Calculated properties

Ba2GeTe2S2 [P21/m, #11] by r2SCAN+SOC (remark: The undoped crystal's own electrons and holes change the coefficient by 10 μV/K or more up to 10¹⁸ per cm³ at 900 K, and the second set's often at heavier doping and lower temperature too. Those values hang on the gap, and on giving electrons and holes the same relaxation time. r2SCAN usually makes a gap too narrow. HSE06 gives these bands a gap of 1.49 eV) => undoped conductivity over relaxation time (600 K) 0.00012 ×10¹⁸ per Ω m s, undoped conductivity over relaxation time (900 K) 0.0075 ×10¹⁸ per Ω m s
SiAsS [P-1, #2] by HSE06+SOC => undoped conductivity over relaxation time (best conducting, 900 K) 7.4e-05 ×10¹⁸ per Ω m s, undoped conductivity over relaxation time (second, 900 K) 4.4e-05 ×10¹⁸ per Ω m s, undoped conductivity over relaxation time (third, 900 K) 3.5e-05 ×10¹⁸ per Ω m s
Sn4GeTe4Se [R3m, #160] by HSE06+SOC => undoped conductivity over relaxation time (a, 300 K) 0.078 ×10¹⁸ per Ω m s, undoped conductivity over relaxation time (a, 600 K) 0.94 ×10¹⁸ per Ω m s, undoped conductivity over relaxation time (a, 900 K) 3.0 ×10¹⁸ per Ω m s
Ca3AlAs3 [Pnma] by r2SCAN+SOC (remark: The undoped crystal's own electrons and holes change the coefficient by 10 μV/K or more up to 10¹⁸ per cm³ at 900 K, and the second set's often at heavier doping and lower temperature too. Those values hang on the gap, and on giving electrons and holes the same relaxation time. r2SCAN usually makes a gap too narrow. HSE06 gives these bands a gap of 1.26 eV) => undoped conductivity over relaxation time (a, 600 K) 0.00012 ×10¹⁸ per Ω m s, undoped conductivity over relaxation time (a, 900 K) 0.0059 ×10¹⁸ per Ω m s, undoped conductivity over relaxation time (b, 600 K) 0.00045 ×10¹⁸ per Ω m s, undoped conductivity over relaxation time (b, 900 K) 0.024 ×10¹⁸ per Ω m s, undoped conductivity over relaxation time (c, 600 K) 9.7e-05 ×10¹⁸ per Ω m s, undoped conductivity over relaxation time (c, 900 K) 0.0044 ×10¹⁸ per Ω m s
C40 CrSi2 [P6222] by r2SCAN+SOC (remark: The undoped crystal's own electrons and holes change the coefficient by 10 μV/K or more up to 10¹⁹ per cm³ at 600 K and up to 10²⁰ at 900 K, and the second set's often at heavier doping and lower temperature too. Those values hang on the gap, and on giving electrons and holes the same relaxation time. HSE06 gives these bands a gap of 1.37 eV) => undoped conductivity over relaxation time (a, 300 K) 7e-05 ×10¹⁸ per Ω m s, undoped conductivity over relaxation time (a, 600 K) 0.047 ×10¹⁸ per Ω m s, undoped conductivity over relaxation time (a, 900 K) 0.50 ×10¹⁸ per Ω m s, undoped conductivity over relaxation time (c, 300 K) 8.6e-05 ×10¹⁸ per Ω m s, undoped conductivity over relaxation time (c, 600 K) 0.060 ×10¹⁸ per Ω m s, undoped conductivity over relaxation time (c, 900 K) 0.75 ×10¹⁸ per Ω m s
Sn2Zn2SbAs3 [C2, #5] by r2SCAN+SOC (remark: The undoped crystal's own electrons and holes change the coefficient by 10 μV/K or more up to 10¹⁸ per cm³ at 300 K, up to 10¹⁹ at 600 K and up to 10¹⁹ at 900 K, and the second set's often at heavier doping and lower temperature too. Those values, of which some even have their sign reversed, hang on the gap, and on giving electrons and holes the same relaxation time. r2SCAN usually makes a gap too narrow. HSE06 gives these bands a gap of 0.46 eV) => undoped conductivity over relaxation time (best conducting, 300 K) 0.13 ×10¹⁸ per Ω m s, undoped conductivity over relaxation time (best conducting, 600 K) 0.69 ×10¹⁸ per Ω m s, undoped conductivity over relaxation time (best conducting, 900 K) 1.6 ×10¹⁸ per Ω m s, undoped conductivity over relaxation time (second, 300 K) 0.093 ×10¹⁸ per Ω m s, undoped conductivity over relaxation time (second, 600 K) 0.51 ×10¹⁸ per Ω m s, undoped conductivity over relaxation time (second, 900 K) 1.3 ×10¹⁸ per Ω m s
CdC6O4Cl2·3H2O [C2/c, #15] by r2SCAN+SOC (remark: The undoped crystal's own electrons and holes change the coefficient by 10 μV/K or more up to 10¹⁸ per cm³ at 900 K, and the second set's often at heavier doping and lower temperature too. Those values hang on the gap, and on giving electrons and holes the same relaxation time. r2SCAN usually makes a gap too narrow. HSE06 gives these bands a gap of 2.11 eV; The holes are so heavy that they may hop rather than move in bands, which the calculation assumes) => undoped conductivity over relaxation time (best conducting, 900 K) 0.0023 ×10¹⁸ per Ω m s, undoped conductivity over relaxation time (second, 900 K) 0.0012 ×10¹⁸ per Ω m s, undoped conductivity over relaxation time (third, 900 K) 0.0011 ×10¹⁸ per Ω m s
HgZn2S3 [Fdd2] by r2SCAN+SOC => undoped conductivity over relaxation time (a, 900 K) 0.00094 ×10¹⁸ per Ω m s, undoped conductivity over relaxation time (b, 900 K) 0.00082 ×10¹⁸ per Ω m s, undoped conductivity over relaxation time (c, 900 K) 0.00086 ×10¹⁸ per Ω m s